First-principles data

[DFT (r2SCAN)] AgZn (space group I41/amd): energy above the ground-state hull = 17 meV/atom, cohesion energy = 2.20 eV atom⁻¹, total density of states (TDOS) at EF = 0.21 per eV per atom, band-structure Sommerfeld coefficient γ_band = 0.98 mJ/(mol K²), D_calc = 9.22 g/cm³